DFT results

NaLi2LaP2 [P-3m1], at 300 K by r2SCAN meta-GGA → median free path (heat carriers) 30 nm, median speed (heat carriers) 2.9 km/s, median lifetime (heat carriers) 9.4 ps
BaBAsS4 [Pnma], at 600 K by r2SCAN+rVV10 → median free path (heat carriers) 8.0 nm, median speed (heat carriers) 2.0 km/s, median lifetime (heat carriers) 3.7 ps
Ba2MnGe2O7 [P-421m], temperature: 300 K by r2SCAN+U → median free path (heat carriers) 30 nm, median speed (heat carriers) 2.3 km/s, median lifetime (heat carriers) 12 ps
Dy2TiO5 [Pnma], at 300 K by r2SCAN meta-GGA → median free path (heat carriers) 74 nm, median speed (heat carriers) 2.9 km/s, median lifetime (heat carriers) 23 ps
Ba2Pt3O8 [R-3m], temperature: 600 K by r2SCAN meta-GGA → median free path (heat carriers) 23 nm, median speed (heat carriers) 2.3 km/s, median lifetime (heat carriers) 9.7 ps
GeSi7 [P-43m], temperature: 300 K by r2SCAN meta-GGA → median free path (heat carriers) 330 nm, median speed (heat carriers) 4.0 km/s, median lifetime (heat carriers) 86 ps
CaZrO3 [Cmcm], at 600 K by r2SCAN meta-GGA → median free path (heat carriers) 4.2 nm, median speed (heat carriers) 3.7 km/s, median lifetime (heat carriers) 1.0 ps
LaTeCl [P4/nmm], temperature: 300 K by r2SCAN+rVV10 → median free path (heat carriers) 13 nm, median speed (heat carriers) 2.1 km/s, median lifetime (heat carriers) 7.3 ps
chalcopyrite CuGaSe2 [I-42d], at 600 K by r2SCAN meta-GGA → median free path (heat carriers) 110 nm, median speed (heat carriers) 2.5 km/s, median lifetime (heat carriers) 49 ps
dicalcium germanide [Pnma], temperature: 300 K by r2SCAN meta-GGA → median free path (heat carriers) 11 nm, median speed (heat carriers) 2.3 km/s, median lifetime (heat carriers) 4.6 ps
ZnMnO2 [I-42d], temperature: 300 K by r2SCAN+U → median free path (heat carriers) 97 nm, median speed (heat carriers) 2.9 km/s, median lifetime (heat carriers) 31 ps
rock-salt calcium sulfide, temperature: 300 K by r2SCAN meta-GGA → median free path (heat carriers) 43 nm, median speed (heat carriers) 3.5 km/s, median lifetime (heat carriers) 11 ps
ZrCoBi [F-43m], temperature: 300 K by r2SCAN meta-GGA → median free path (heat carriers) 60 nm, median speed (heat carriers) 2.4 km/s, median lifetime (heat carriers) 23 ps
Ba2FeO3F [P4/nmm], at 300 K by r2SCAN+U → median free path (heat carriers) 23 nm, median speed (heat carriers) 2.3 km/s, median lifetime (heat carriers) 8.5 ps
GeV2O6 [P-1], temperature: 300 K by r2SCAN+U → median free path (heat carriers) 35 nm, median speed (heat carriers) 4.2 km/s, median lifetime (heat carriers) 7.4 ps
CsSb(PO4)2 [P-3], temperature: 600 K by r2SCAN meta-GGA → median free path (heat carriers) 3.3 nm, median speed (heat carriers) 2.4 km/s, median lifetime (heat carriers) 1.7 ps
Ag2ZnSnTe2S2 [Fmm2], temperature: 300 K by r2SCAN+rVV10 → median free path (heat carriers) 8.0 nm, median speed (heat carriers) 1.4 km/s, median lifetime (heat carriers) 6.3 ps
MgGa2S4 [R-3m], at 300 K by r2SCAN+rVV10 → median free path (heat carriers) 63 nm, median speed (heat carriers) 2.7 km/s, median lifetime (heat carriers) 20 ps
SrCrP2O7 [P21/c], temperature: 600 K by r2SCAN+U → median free path (heat carriers) 10 nm, median speed (heat carriers) 2.9 km/s, median lifetime (heat carriers) 2.8 ps
SrLa2Se4 [Fd-3m], temperature: 300 K by r2SCAN+rVV10 → median free path (heat carriers) 22 nm, median speed (heat carriers) 1.7 km/s, median lifetime (heat carriers) 13 ps
LaAu2(SO4)4 [C2/m], temperature: 600 K by r2SCAN meta-GGA → median free path (heat carriers) 7.7 nm, median speed (heat carriers) 2.2 km/s, median lifetime (heat carriers) 3.5 ps
zircon terbium vanadate, temperature: 600 K by r2SCAN meta-GGA → median free path (heat carriers) 18 nm, median speed (heat carriers) 3.1 km/s, median lifetime (heat carriers) 5.2 ps
GaAlTeO6 [P42nm], temperature: 600 K by r2SCAN meta-GGA → median free path (heat carriers) 33 nm, median speed (heat carriers) 4.4 km/s, median lifetime (heat carriers) 6.1 ps
Be4Te3Se [P-4m2], temperature: 300 K by r2SCAN meta-GGA → median free path (heat carriers) 120 nm, median speed (heat carriers) 2.3 km/s, median lifetime (heat carriers) 51 ps